According to HSE12, Mg2CaBN3 (space group P63/mmc, #194) (-1.5% biaxial strain in the (0001) plane) has a minimum optical phonon frequency ω_min at the Γ point (imaginary modes negative) of 49.84 1/cm.

According to PBEsol, CdPb2S3 (space group Immm, #71) (+1.6% biaxial strain in the (001) plane, other dimensions held) has a minimum optical phonon frequency ω_min at the Γ point (imaginary modes negative) of -59.74 1/cm.